CoFeB amorphous alloy (atomic ratio Co:Fe:B = 73:15:12) by DFT (r2SCAN) (remark: a learned potential made the glass) -> specific heat capacity in the harmonic approximation at 100 K 0.231 kJ/(kg K), specific heat capacity in the harmonic approximation at 150 K 0.320 kJ/(kg K), specific heat capacity in the harmonic approximation at 200 K 0.371 kJ/(kg K), specific heat capacity in the harmonic approximation at 250 K 0.401 kJ/(kg K), specific heat capacity in the harmonic approximation at 300 K 0.420 kJ/(kg K), specific heat capacity in the harmonic approximation at 400 K 0.441 kJ/(kg K)
a-GeSbTeSe (atomic ratio Ge:Sb:Te:Se = 22:5:49:24) by r2SCAN+rVV10 (remark: a learned potential made the glass) -> specific heat capacity in the harmonic approximation at 100 K 0.184 kJ/(kg K), specific heat capacity in the harmonic approximation at 150 K 0.210 kJ/(kg K), specific heat capacity in the harmonic approximation at 200 K 0.222 kJ/(kg K), specific heat capacity in the harmonic approximation at 250 K 0.228 kJ/(kg K), specific heat capacity in the harmonic approximation at 300 K 0.232 kJ/(kg K), specific heat capacity in the harmonic approximation at 400 K 0.236 kJ/(kg K)
amorphous Ti62Pb38 oxide by r2SCAN+rVV10 (remark: a learned potential made the glass) -> specific heat capacity in the harmonic approximation at 500 K 0.438 kJ/(kg K), specific heat capacity in the harmonic approximation at 600 K 0.452 kJ/(kg K)
amorphous In12Te71S11Se6 by r2SCAN+rVV10 (remark: a learned potential made the glass; the alloy has partly unmixed) -> specific heat capacity in the harmonic approximation at 100 K 0.178 kJ/(kg K), specific heat capacity in the harmonic approximation at 150 K 0.198 kJ/(kg K), specific heat capacity in the harmonic approximation at 200 K 0.207 kJ/(kg K), specific heat capacity in the harmonic approximation at 250 K 0.212 kJ/(kg K), specific heat capacity in the harmonic approximation at 300 K 0.215 kJ/(kg K), specific heat capacity in the harmonic approximation at 400 K 0.218 kJ/(kg K)
amorphous Si68Al19Zr13 oxide by r2SCAN+rVV10 (remark: a learned potential made the glass; the cells have voids) -> specific heat capacity in the harmonic approximation at 100 K 0.246 kJ/(kg K), specific heat capacity in the harmonic approximation at 150 K 0.385 kJ/(kg K), specific heat capacity in the harmonic approximation at 200 K 0.500 kJ/(kg K), specific heat capacity in the harmonic approximation at 250 K 0.596 kJ/(kg K), specific heat capacity in the harmonic approximation at 300 K 0.675 kJ/(kg K), specific heat capacity in the harmonic approximation at 400 K 0.793 kJ/(kg K)
a-Hf–Y–Ta–O (19.4 at.% Hf, 11.8 at.% Y, 3.5 at.% Ta and 65.3 at.% O) by r2SCAN+rVV10 (remark: a learned potential made the glass) -> specific heat capacity in the harmonic approximation at 100 K 0.133 kJ/(kg K), specific heat capacity in the harmonic approximation at 150 K 0.197 kJ/(kg K), specific heat capacity in the harmonic approximation at 200 K 0.247 kJ/(kg K), specific heat capacity in the harmonic approximation at 250 K 0.284 kJ/(kg K), specific heat capacity in the harmonic approximation at 300 K 0.310 kJ/(kg K), specific heat capacity in the harmonic approximation at 400 K 0.343 kJ/(kg K)
amorphous Si56Ge23Na21 oxide by r2SCAN+rVV10 (remark: a learned potential made the glass) -> specific heat capacity in the harmonic approximation at 500 K 0.854 kJ/(kg K), specific heat capacity in the harmonic approximation at 600 K 0.901 kJ/(kg K)
amorphous Si64Ca23Zr13 oxynitride with 44% N by r2SCAN+rVV10 (remark: a learned potential made the glass) -> specific heat capacity in the harmonic approximation at 500 K 0.818 kJ/(kg K), specific heat capacity in the harmonic approximation at 600 K 0.864 kJ/(kg K)
a-AsSbTeSe (atomic ratio As:Sb:Te:Se = 9:19:65:7) by r2SCAN+rVV10 (remark: a learned potential made the glass) -> specific heat capacity in the harmonic approximation at 100 K 0.175 kJ/(kg K), specific heat capacity in the harmonic approximation at 150 K 0.193 kJ/(kg K), specific heat capacity in the harmonic approximation at 200 K 0.200 kJ/(kg K), specific heat capacity in the harmonic approximation at 250 K 0.204 kJ/(kg K), specific heat capacity in the harmonic approximation at 300 K 0.206 kJ/(kg K), specific heat capacity in the harmonic approximation at 400 K 0.208 kJ/(kg K)
a-Zn–Ga–O (22.7 at.% Zn, 21.8 at.% Ga and 55.5 at.% O) by r2SCAN+rVV10 (remark: a learned potential made the glass) -> specific heat capacity in the harmonic approximation at 100 K 0.224 kJ/(kg K), specific heat capacity in the harmonic approximation at 150 K 0.321 kJ/(kg K), specific heat capacity in the harmonic approximation at 200 K 0.396 kJ/(kg K), specific heat capacity in the harmonic approximation at 250 K 0.452 kJ/(kg K), specific heat capacity in the harmonic approximation at 300 K 0.493 kJ/(kg K), specific heat capacity in the harmonic approximation at 400 K 0.545 kJ/(kg K)
a-Si–Al–B–Zn–O (18.1 at.% Si, 8.1 at.% Al, 7.8 at.% B, 3 at.% Zn and 63 at.% O) by r2SCAN+rVV10 (remark: a learned potential made the glass) -> specific heat capacity in the harmonic approximation at 500 K 0.968 kJ/(kg K), specific heat capacity in the harmonic approximation at 600 K 1.03 kJ/(kg K)
a-Zn–Si–O (32.2 at.% Zn, 11.9 at.% Si and 55.9 at.% O) by r2SCAN+rVV10 (remark: a learned potential made the glass) -> specific heat capacity in the harmonic approximation at 100 K 0.251 kJ/(kg K), specific heat capacity in the harmonic approximation at 150 K 0.356 kJ/(kg K), specific heat capacity in the harmonic approximation at 200 K 0.436 kJ/(kg K), specific heat capacity in the harmonic approximation at 250 K 0.498 kJ/(kg K), specific heat capacity in the harmonic approximation at 300 K 0.546 kJ/(kg K), specific heat capacity in the harmonic approximation at 400 K 0.611 kJ/(kg K)